Simulation summary

Ti2TaGe6 (C222) by PET-MAD-S 1.6 (machine-learned potential) → volume of the conventional unit cell (Z = 2) 284.4 Å³
Li2Mn2(SO4)3 (Pbcn, No. 60) by r2SCAN+U → volume of the conventional unit cell (76 atoms) 969.0 Å³, volume per atom 12.75 Å³
Li2PdN (P6/mmm, No. 191) by r²SCAN → volume of the conventional unit cell (Z = 1) 47.12 Å³
FeMnPdNi (Pmmm) by PBEsol → volume of the conventional unit cell 49.68 Å³, number of atoms in the cell 4
MgZn2SSe2 (Imm2, No. 44) by PET-MAD-S 1.6 (machine-learned potential) → volume of the conventional unit cell (Z = 2) 272.7 Å³
monoclinic NiP2 by revPBE+D3 (remark: D3 may have made this false) → volume of the conventional unit cell 164.2 Å³, number of atoms in the cell 12
Sb(SH)S (Pnma) by r2SCAN+rVV10 → volume of the conventional unit cell 323.4 Å³, number of formula units Z 4, volume per atom 20.21 Å³
TiPt (P2_1/m, No. 11) by r²SCAN → volume of the conventional unit cell (Z = 2) 62.08 Å³
RbBePO4 (Pna2_1, No. 33) by r²SCAN → volume of the conventional unit cell 371.0 Å³, number of formula units Z 4
Ba2SnSeS6 (Pmn2_1, No. 31) by PBEsol → volume of the conventional unit cell 488.5 Å³, number of formula units Z 2
RbBr3 (I4/mmm) by PBEsol → volume of the conventional unit cell (Z = 2) 255.1 Å³
ZrVCu2Pb4 (P4mm, No. 99) by HSE06 → volume of the conventional unit cell 172.1 Å³, number of atoms in the cell 8
Ti4Si3Ge (Cmmm) by LDA → volume of the conventional unit cell (16 atoms) 226.6 Å³
Pb2Hg2ZnS5 (I-4m2, No. 119) by WC → volume of the conventional unit cell (20 atoms) 553.5 Å³
Cu2Co3MnO8 (P4_332, No. 212) by r2SCAN+U → volume of the conventional unit cell (56 atoms) 531.4 Å³
SiC (Imm2, No. 44) by PET-OMAD-S (machine-learned potential) → volume of the conventional unit cell (Z = 4) 89.86 Å³, volume per atom 11.23 Å³
Hg4ZnTe5 (R3m, No. 160) by r2SCAN+rVV10 → volume of the conventional unit cell (hexagonal axes) 1001 Å³, number of formula units Z 3
CsCl-type CoAl by PBEsol → volume of the conventional unit cell (2 atoms) 22.47 Å³
NaPt3Ga2 (P6/mmm, No. 191) by r²SCAN → volume of the conventional unit cell 105.9 Å³, number of formula units Z 1
Pb4SnS3Te2 (I4mm, No. 107) by LDA → volume of the conventional unit cell (Z = 2) 558.1 Å³
KSc3S5 (C2/m) by r2SCAN+rVV10 → volume of the conventional unit cell (Z = 4) 809.6 Å³
SrRh6As4 (P-6m2, No. 187) by r²SCAN → volume of the conventional unit cell (Z = 1) 174.2 Å³, volume per atom 15.84 Å³
L21 Co2NiGe by PBE → volume of the conventional unit cell 182.8 Å³, number of atoms in the cell 16
Cd7S2Se5 (Immm) by PBE → volume of the conventional unit cell (Z = 2) 641.3 Å³, volume per atom 22.91 Å³
Cs2SnF6 (P-3m1) by PBEsol → volume of the conventional unit cell 172.4 Å³, number of formula units Z 1
Ca4As2ClI (C2/m) by PET-OMat-S (machine-learned potential) → volume of the conventional unit cell 469.4 Å³, number of formula units Z 2
LaFe3Ge (Cm, No. 8) by r²SCAN → volume of the conventional unit cell (10 atoms) 178.5 Å³
beta-Sn by r²SCAN → volume of the conventional unit cell 110.3 Å³, number of atoms in the cell 4
γ′-Fe4N by r²SCAN → volume of the conventional unit cell (5 atoms) 54.60 Å³
PtNi3 (Cmmm, No. 65) by PBEsol → volume of the conventional unit cell 94.09 Å³, number of formula units Z 2
Zn3Se2S (P3m1, No. 156) by r2SCAN+rVV10 → volume of the conventional unit cell 128.3 Å³, number of formula units Z 1
MnFe2In3 (P4/mmm, No. 123) by PET-OMat-S (machine-learned potential) (remark: not the ground state) → volume of the conventional unit cell (6 atoms) 101.3 Å³